First-principles data

Within r²SCAN+rVV10, NbSb₂ (201̄) (C2/m) with a NbP (001) (I4₁md) overlayer is found to have a closest atomic contact across the interface of 2.65 Å.

Within r2SCAN, La₃OsO₇ (#63) is found to have a mean force-constant self-term for La of 188 N/m, a mean force-constant self-term for Os of 562 N/m and a mean force-constant self-term for O of 160 N/m.

Sr₃Te₄O₁₁ (#2) was studied in r2SCAN, where its C11 equals 74.2 GPa, its C12 equals 26.8 GPa, its C13 equals 26.3 GPa, its C22 equals 62.6 GPa, its C23 equals 17.5 GPa and its C33 equals 101 GPa.

BaAgSb (#160) was studied in r²SCAN+rVV10, where its ab-plane effective electron mass equals 0.64 m_0 and its electron effective mass me* along the c direction equals 1.4 m_0.